## MgAgAu in Imm2
r²SCAN results
electronic density of states N(EF) with SO coupling: 0.29 per eV per atom

## BaAu4Al4 in I4/m
r²SCAN results
electronic density of states N(EF) with SO coupling: 0.19 per eV per atom

## Y2Ir2Ga in Immm
r²SCAN results
electronic density of states N(EF) with SO coupling: 0.49 per eV per atom

## SrAu6Ge2 in C2/m
r²SCAN results
electronic density of states N(EF) with SO coupling: 0.31 per eV per atom

## Sc3ZrC2Sb2 in P3m1
r²SCAN results
electronic density of states N(EF) with SO coupling: 0.52 per eV per atom

## La8AsTe4S3 in R-3m
r2SCAN+rVV10 results
electronic density of states N(EF) with SO coupling: 0.37 per eV per atom

## VSb2 in C2/m
r²SCAN results
electronic density of states N(EF) with SO coupling: 0.19 per eV per atom

## Cu4Au2Zn in I4/mmm
r²SCAN results
electronic density of states N(EF) with SO coupling: 0.27 per eV per atom

## La6Ru2Sn in C2/m
r²SCAN results
electronic density of states N(EF) with SO coupling: 0.78 per eV per atom

## CaAu3Ge in P4/nmm
r²SCAN results
electronic density of states N(EF) with SO coupling: 0.42 per eV per atom

## HfTi2N2 in Immm
r²SCAN results
electronic density of states N(EF) with SO coupling: 0.40 per eV per atom
atomisation energy per atom including spin-orbit effects: 6.65 eV atom⁻¹

## Sr2YIrO6 in Fm-3m
r²SCAN results
electronic density of states N(EF) with SO coupling: 0.22 per eV per atom

## Ca3PtCu3 in C2/m
r²SCAN results
electronic density of states N(EF) with SO coupling: 0.33 per eV per atom
atomisation energy per atom including spin-orbit effects: 3.62 eV atom⁻¹

## Li4IrAgSn2 in P-4m2
r²SCAN results
electronic density of states N(EF) with SO coupling: 0.35 per eV per atom

## Y6PdTe2 in Pnma
r2SCAN+rVV10 results
electronic density of states N(EF) with SO coupling: 0.63 per eV per atom

## La2PtAl in Amm2
r²SCAN results
electronic density of states N(EF) with SO coupling: 1.05 per eV per atom
atomisation energy per atom including spin-orbit effects: 4.92 eV atom⁻¹

## Hf2NbZn6 in P6/mmm
r²SCAN results
electronic density of states N(EF) with SO coupling: 0.58 per eV per atom
atomisation energy per atom including spin-orbit effects: 3.24 eV atom⁻¹

## WRhP2 in P63/mmc
r²SCAN results
electronic density of states N(EF) with SO coupling: 0.43 per eV per atom
atomisation energy per atom including spin-orbit effects: 5.44 eV atom⁻¹

## MnNi7Sb2As2 in I4/mmm
r²SCAN results
electronic density of states N(EF) with SO coupling: 0.48 per eV per atom

## Mg2PtAg in Fm-3m
r²SCAN results
electronic density of states N(EF) with SO coupling: 0.30 per eV per atom

## Fe2Pd9Te in P4/mmm
r²SCAN results
electronic density of states N(EF) with SO coupling: 0.69 per eV per atom

## HfTa5C5 in C2/m
r²SCAN results
electronic density of states N(EF) with SO coupling: 0.27 per eV per atom
atomisation energy per atom including spin-orbit effects: 8.19 eV atom⁻¹

## TaV4Ga3 in Immm
r²SCAN results
electronic density of states N(EF) with SO coupling: 0.54 per eV per atom

## BiScSe in P4/nmm
r2SCAN+rVV10 results
electronic density of states N(EF) with SO coupling: 0.48 per eV per atom